Calculated properties

Compound	Symmetry	Theory	Result
K2BO3	P63/mmc	r²SCAN	total magnetic moment 0.00 μB per formula unit
AgFe(CO<sub>3</sub>)(SeO<sub>3</sub>)	R3	r2SCAN+U	M<sub>tot</sub> 0.00 μB per formula unit